Computed values

Q: What does PBE give for B11 CuTi (at a pressure of 1.5 GPa)?
A: The density of electronic states g(E) within roughly 0.2 eV on either side of the Fermi level is 0.591 states/eV per atom and the average vF is 3.845 10⁵ m/s.

Q: What does an estimate of Eu²⁺'s light (r2SCAN+U ΔSCF and a learned potential's force constants) give for cubic KRbGeF6 (space group F-43m, #216)?
A: The estimated spectral width of the luminescence band of divalent europium at 300 K is 144 meV.